First-principles data

orthorhombic Rb₂PtTe₂ (Immm), mobile electrons; r2SCAN+SOC (remark: The undoped crystal's own electrons and holes change the coefficient by 10 μV/K or more up to 10¹⁸ per cm³ at 900 K, and the second set's often at heavier doping and lower temperature too. Those values hang on the gap, and on giving electrons and holes the same relaxation time. r2SCAN usually makes a gap too narrow. HSE06 gives these bands a gap of 1.57 eV); thermopower at 900 K for a doping level of 1e+18 cm⁻³ -597 μV K⁻¹; thermopower at 900 K for a doping level of 1e+19 cm⁻³ -493 μV K⁻¹; thermopower at 900 K for a doping level of 1e+20 cm⁻³ -297 μV K⁻¹; thermopower at 900 K for a doping level of 1e+21 cm⁻³ -108 μV K⁻¹